Simulation summary

Compound; Space group; Method; ΔE_f [eV atom⁻¹]
(NH4)2Pt(C2O4)2·2H2O; P21/c, #14; r2SCAN+rVV10; -0.90
NiFe2V3(PO4)6; P1; r2SCAN+U; -2.33
SnGe3S4; Pmmm; PET-MAD-S 1.6 (machine-learned potential); -0.22
ScSAt; Pmmn; r2SCAN+rVV10; -1.76